{"compound": "La₂AlO₂", "space_group": "I4/mmm", "method": "MACE-MPA-0 (machine-learned potential)", "E_form [eV/atom]": -2.40}
{"compound": "ordered SnS₀.₂Se₀.₈", "space_group": "I4/m", "method": "PET-OMat-S (machine-learned potential)", "remark": "without LO-TO splitting", "highest optical phonon frequency at Γ [cm⁻¹]": 149}